Calculated properties

crystal; symmetry; theory; highest mode slope [cm-1/GPa]; highest mode Gruneisen parameter; least Gruneisen parameter of modes from 50 cm-1; bulk modulus [GPa]
ordered Cd0.5Zn0.5Se; #31; r2SCAN+rVV10; 6.0; 1.64; -1.7; 60